DFT results

Crystal & Space group & Case & Functional & Remark & Result \\
\hline
Ca$_5$Sb$_3$ & P6$_3$/mcm & - & r2SCAN+rVV10 & - & heat of formation -1.19 eV per atom \\
ErAs on GaP(110) & - & - & r2SCAN with HSE06 band edges & this method failed a lab check: a barrier's change between two contacts on one III–V crystal; this method failed a lab check: a barrier's change between two nitrides or other such compounds on Si or Ge; 4f levels left out & E$_c$ − E$_F$ at the interface 1.33 eV; E$_F$ − E$_v$ at the interface 0.91 eV \\
AlNi$_5$As$_2$ & Immm & - & r²SCAN & - & Ni-3d N(E$_F$) per eV per Ni atom 0.78; Al-3p N(E$_F$) per eV per Al atom 0.22; As-4s N(E$_F$) per eV per As atom 0.063; As-4p N(E$_F$) per eV per As atom 0.45 \\
CoBe12 & I4/mmm & - & r²SCAN & - & heat of formation -0.01 eV per atom \\
Al$_3$Zn$_4$CuLa$_2$ & P$\bar{4}$m2 & - & GGA-PBEsol & - & bulk modulus 81 GPa \\
Ge2SeS & R3m & temperature: 300 & r2SCAN+rVV10 & - & LTC in the direction of easiest heat flow at room temperature from the phonon Boltzmann equation at the r2SCAN level 7.25 W/(m K); r2SCAN-BTE orientationally averaged lattice thermal conductivity at room temperature in the isotopically pure limit 5.35 W/(m K); 4ph scattering rate Γ$_{4ph}$ normalised by the total rate for heat-carrying modes at room temperature (BTE with r2SCAN force constants) 5.0 %; mean free path above which phonons carry half of the heat at room temperature (Boltzmann transport, r²SCAN) 29.8 nm; a-axis lattice thermal conductivity at room temperature (r2SCAN, phonon BTE) 7.25 W/(m K); lattice contribution to the thermal conductivity along b at room temperature (Boltzmann transport, r2SCAN meta-GGA) 7.25 W/(m K) \\
Sc2AuIn & P4/mmm & - & r²SCAN & - & C$_{11}$ 122 GPa; C$_{12}$ 65.4 GPa; C$_{13}$ 77.4 GPa; C$_{33}$ 112 GPa; C$_{44}$ 55.5 GPa; C$_{66}$ 53.6 GPa \\
Zn$_2$GeTe$_4$ & I$\bar{4}$2m & electrons as charge carriers & r2SCAN + spin-orbit coupling & The undoped crystal's own electrons and holes change the coefficient by 10 μV/K or more up to 10¹⁸ per cm³ at 600 K and up to 10¹⁹ at 900 K, and the second set's often at heavier doping and lower temperature too. Those values hang on the gap, and on giving electrons and holes the same relaxation time. r2SCAN usually makes a gap too narrow. HSE06 gives these bands a gap of 0.88 eV & Seebeck coefficient S at T = 900 K and doping concentration 1e+18 cm⁻³ -40 uV/K; Seebeck coefficient S at T = 900 K and doping concentration 1e+19 cm⁻³ -301 uV/K; Seebeck coefficient S at T = 900 K and doping concentration 1e+20 cm⁻³ -220 uV/K; Seebeck coefficient S at T = 900 K and doping concentration 1e+21 cm⁻³ -96 uV/K \\